Computed values

With r2SCAN+rVV10, we obtain for single-layer SnS in contact with MoSi2(110) a unrelaxed work of separation of 1.22 J/m², a spacing of 2.73 Å, a work function of the contact of 4.17 eV and a change of vacuum level on adding the sheet of -0.438 eV.